{"compound": "SrSmCoO4", "space_group": "I4mm", "method": "PBEsol, harmonic", "vibrational contribution to the entropy at T = 298 K from DFT-PBEsol [J/(mol K)]": 152.6, "lowest phonon frequency at cell-doubling q-points (PBEsol, negative if imaginary) [cm⁻¹]": 62, "PBEsol wavenumber of the highest mode at q = 0 with no LO-TO correction [cm⁻¹]": 636, "average phonon frequency (PBEsol) [cm⁻¹]": 309, "ZPE (PBEsol) [meV atom⁻¹]": 57.6, "PBEsol first phonon gap edge ratio (upper/lower, 1 if gapless)": 1.06}
{"compound": "strontium silver germanide (SrAg2Ge2)", "space_group": "I4/mmm", "method": "PBEsol, harmonic", "vibrational contribution to the entropy at T = 298 K from DFT-PBEsol [J/(mol K)]": 207.0, "lowest phonon frequency at cell-doubling q-points (PBEsol, negative if imaginary) [cm⁻¹]": 51, "PBEsol wavenumber of the highest mode at q = 0 with no LO-TO correction [cm⁻¹]": 227, "average phonon frequency (PBEsol) [cm⁻¹]": 120, "ZPE (PBEsol) [meV atom⁻¹]": 22.3, "PBEsol first phonon gap edge ratio (upper/lower, 1 if gapless)": 1.14}
{"compound": "lithium terbium telluride (LiTbTe2)", "space_group": "I41/amd", "method": "PBEsol, harmonic", "vibrational contribution to the entropy at T = 298 K from DFT-PBEsol [J/(mol K)]": 175.2, "lowest phonon frequency at cell-doubling q-points (PBEsol, negative if imaginary) [cm⁻¹]": 28, "PBEsol wavenumber of the highest mode at q = 0 with no LO-TO correction [cm⁻¹]": 164, "average phonon frequency (PBEsol) [cm⁻¹]": 112, "ZPE (PBEsol) [meV atom⁻¹]": 20.9, "PBEsol first phonon gap edge ratio (upper/lower, 1 if gapless)": 1.06}
{"compound": "CuAc2RbTeSe3", "space_group": "Cmcm", "method": "PBEsol, harmonic", "vibrational contribution to the entropy at T = 298 K from DFT-PBEsol [J/(mol K)]": 369.6, "lowest phonon frequency at cell-doubling q-points (PBEsol, negative if imaginary) [cm⁻¹]": 11, "PBEsol wavenumber of the highest mode at q = 0 with no LO-TO correction [cm⁻¹]": 179, "average phonon frequency (PBEsol) [cm⁻¹]": 100, "ZPE (PBEsol) [meV atom⁻¹]": 18.6, "PBEsol first phonon gap edge ratio (upper/lower, 1 if gapless)": 1.2}